First-principles data

Formula; Space group; Theory; States at the Fermi level per eV per atom of its element (Ag 4d); States at the Fermi level per eV per atom of its element (Pt 5d); States at the Fermi level per eV per atom of its element (O 2p)
Ag2Pt2O7; No. 227; r2SCAN; 0.21; 0.37; 0.26